According to r2SCAN+rVV10, a R-3m Ba$_2$PCl (10-14)/C2/m Sc$_2$Si$_2$O$_7$ (010) junction has an interfacial work of separation of 1.24 J/m2, a shortest nearest-neighbour distance across the interface of 2.51 Å and an interfacial dipole of 0.118 eV.

At the PET-OMat-S (machine-learned potential) level, Co$_6$PtGe$_4$ (P3m1, No. 156) (biaxial ε$_∥$ = -3%, (0001) plane) shows an E$_{strain}$ of 19.18 meV/atom and a ⟨σ$_∥$⟩ (tension positive) of -7.763 GPa.

At the DFT (r2SCAN) level, TbHf2Co9 (R-3m) shows an average volume per atom of 13.6 Å³/atom.

At the DFT (LDA) level, Zr$_4$InO$_2$Se (P-6m2, No. 187) shows a DOS within ~0.2 eV of E$_F$ of 0.595 states/eV per atom.